First-principles data

Within Stillinger-Weber (force field), zinc-blende HgSe (space group F4̄3m) is found to have a volume of the unit cell (Z = 4) of 225.2 Å³.

P₈S₉ (space group R3̄m) was studied in rev-vdW-DF2, where its volume of the unit cell (hexagonal axes, Z = 3) equals 933.5 Å³ and its volume per atom equals 18.30 Å³.

CPbSiSn (space group R3m) was studied in rev-vdW-DF2, where its volume of the unit cell (hexagonal axes, Z = 6) equals 503.6 Å³.

K2TlCl3 (space group Immm) was studied in PET-OMAD-S (machine-learned potential), where its volume of the unit cell (Z = 2) equals 370.1 Å³ and its volume per atom equals 30.85 Å³.

Au₁₀InSn (space group C2/m) was studied in PET-OMat-S (machine-learned potential), where its volume of the unit cell (24 atoms) equals 450.8 Å³.

CHf₃Si (space group Cmcm) was studied in DFT (PBEsol), where its volume of the unit cell equals 321.7 Å³ and its number of formula units Z equals 4.

Within DFT (PBEsol), WC-type MoP is found to have a volume of the unit cell of 28.33 Å³, a number of atoms in the cell of 2 and a volume per atom of 14.16 Å³.

Ge₂La₂Rh (space group C2/m) was studied in r2SCAN meta-GGA, where its volume of the unit cell equals 486.0 Å³, its number of atoms in the cell equals 20 and its volume per atom equals 24.30 Å³.

Within vdW-DF2, AsIn₄P₂Sb (space group P3m1) is found to have a volume of the unit cell of 258.1 Å³ and a number of formula units Z of 1.

Al₂AuCa (space group Cmcm) was studied in r2SCAN meta-GGA, where its volume of the unit cell (16 atoms) equals 321.1 Å³.

Cd3Hg3Se2Te4 (space group C222) was studied in r2SCAN+D3(BJ)-ATM, where its volume of the unit cell (24 atoms) equals 786.3 Å³.

Within PET-MAD-S 1.6 (machine-learned potential), Ge₂STe (space group Cm) (remark: doubtful: it relaxed to a cell whose proportions differ from the given one's by over 8%) is found to have a volume of the unit cell of 199.4 Å³ and a number of formula units Z of 2.

Cl₃CsRh (space group Pm3̄m) was studied in r2SCAN+rVV10, where its volume of the unit cell (Z = 1) equals 119.9 Å³.

Al₂C₄Ti₃W₃ (space group P3̄m1) was studied in PET-MAD-S 1.6 (machine-learned potential), where its volume of the unit cell (12 atoms) equals 148.5 Å³ and its volume per atom equals 12.38 Å³.

Within rev-vdW-DF2, Bi2O2S (space group R3m) is found to have a volume of the unit cell (hexagonal axes, Z = 3) of 289.8 Å³.

Cu3S2 (space group P63/mmc) was studied in r2SCAN meta-GGA, where its volume of the unit cell (10 atoms) equals 159.7 Å³ and its volume per atom equals 15.97 Å³.